orthorhombic Bi₂MoO₆, substitutional chromium impurity at the bismuth site (CrBi) by the study of a defect (r2SCAN, against HSE06's band edges) => mid-gap defect formation energy in the most favourable chemical-potential limit 1.25 eV